Simulation summary

Calculations on Cs4KNaAs2 (P-6m2) with HSE06 yield a unit cell volume of 342.9 Å³, a number of formula units Z of 1 and a volume per atom of 42.86 Å³.
Calculations on W (Im-3m) with vdW-DF2 yield a conventional cell volume (2 atoms) of 34.18 Å³.
Calculations on SbBO3 (R3) with PBE yield a unit-cell volume (hexagonal axes) of 1539 Å³ and a number of formula units Z of 9.
With PET-OMat-S (machine-learned potential), we obtain for V2Ni (P-3m1) a volume of the conventional unit cell (6 atoms) of 75.13 Å³.
With r2SCAN, we obtain for IrIn3 (Cmcm) a unit cell volume (16 atoms) of 334.7 Å³.
Calculations on PdAg (Fd-3m) with PET-OMAD-S (machine-learned potential) yield a cell volume V of 495.2 Å³, a number of atoms in the cell of 32 and a volume per atom of 15.48 Å³.
With PBEsol+D3(BJ), we obtain for ZnTe (R-3m) a unit cell volume (hexagonal axes, Z = 6) of 299.8 Å³.
Calculations on MnV2S4 (Fdd2) with r²SCAN+rVV10 yield a unit cell volume (56 atoms) of 944.2 Å³ and a volume per atom of 16.86 Å³.
Calculations on B1 MgO with LDA yield a unit-cell volume of 73.09 Å³, a number of formula units Z of 4 and a volume per atom of 9.137 Å³.
With PBEsol, we obtain for K2HfSi3O9 (P63/m) a unit cell volume of 422.4 Å³, a number of atoms in the cell of 30 and a volume per atom of 14.08 Å³.
With r2SCAN, we obtain for Zr5Sn3O (P6_3/mcm) a unit cell volume (Z = 2) of 355.5 Å³.
With SevenNet-0 (machine-learned potential), we obtain for Ni4AlSi (P-6m2) a cell volume (Z = 1) of 67.24 Å³.
With r2SCAN, we obtain for Ti3VCo2 (P4/mmm) a unit cell volume (6 atoms) of 83.88 Å³.
Calculations on BaAgCuSiTe4 (P31) with r2SCAN yield a conventional cell volume (24 atoms) of 764.4 Å³.
Calculations on CaFeNiSi2 (C2) with r²SCAN+rVV10 yield a unit cell volume (30 atoms) of 447.5 Å³.
With SevenNet-l3i5 (machine-learned potential), we obtain for PtAu (R-3m) a cell volume V (hexagonal axes, Z = 3) of 100.9 Å³.
Calculations on Cs2AuP (Cmcm) with HSE06 yield a cell volume (Z = 4) of 570.8 Å³.
Calculations on CuPt-ordered Ga0.5Al0.5As with LDA yield a cell volume V (hexagonal axes) of 267.3 Å³ and a number of atoms in the cell of 12.
Calculations on Zr3Pt2Ni (P2_1/m) with r2SCAN yield a cell volume V (12 atoms) of 220.0 Å³.
Calculations on KNaRuO4 (P21/m) with r2SCAN yield a cell volume V of 240.1 Å³ and a number of atoms in the cell of 14.
Calculations on Ga4TeSeS2 (P3m1) with PBE+D3(BJ) yield a volume of the conventional unit cell of 389.6 Å³ and a number of formula units Z of 2.
With PBEsol, we obtain for SrZn2Sb2 (P-3m1) a unit-cell volume of 132.3 Å³, a number of formula units Z of 1 and a volume per atom of 26.47 Å³.
Calculations on SrYPb6 (Fm-3m) with LDA yield a unit cell volume (Z = 4) of 887.7 Å³ and a volume per atom of 27.74 Å³.
Calculations on HfTaNb5N7 (Cm) with PBEsol yield a volume of the unit cell of 298.4 Å³, a number of formula units Z of 2 and a volume per atom of 10.66 Å³.
Calculations on CH6Cl3PZn (P1) with r²SCAN+rVV10 yield a cell volume of 702.2 Å³, a number of formula units Z of 4 and a volume per atom of 14.63 Å³.
Calculations on ScRu4Ge2 (P42/mnm) with PBEsol yield a unit cell volume of 213.8 Å³ and a number of formula units Z of 2.
With r2SCAN, we obtain for MnRh2Al (P4/mmm) a cell volume (Z = 1) of 54.19 Å³ and a volume per atom of 13.55 Å³.
Calculations on SnP3 (R-3m) with r2SCAN yield a conventional cell volume (hexagonal axes, 24 atoms) of 511.0 Å³ and a volume per atom of 21.29 Å³.
With PBEsol, we obtain for Mg2ZnS2Te (Cmc2_1) a conventional cell volume of 584.2 Å³ and a number of formula units Z of 4.
With r2SCAN, we obtain for LiSrGaO3 (Cc) a volume of the unit cell of 323.8 Å³ and a number of formula units Z of 4.
Calculations on TiCuGeSi (P4/nmm) with r²SCAN+SOC yield a unit cell volume (8 atoms) of 114.3 Å³.
Calculations on MgB4 (Pnma) with r2SCAN yield a unit cell volume of 177.6 Å³ and a number of atoms in the cell of 20.